Calculated properties

The Cu vacancy in CuAu-ordered CuAlS₂ (in the growth that favours it most) was studied in r2SCAN with HSE06 band edges, where its formation energy with Fermi level in mid gap equals -0.53 eV. La₅SbBi₄ (I4/m, tetragonal) (-1% uniaxial strain along [001]) was studied in GGA-PBEsol, where its volume equals 34.6 Å³ per atom.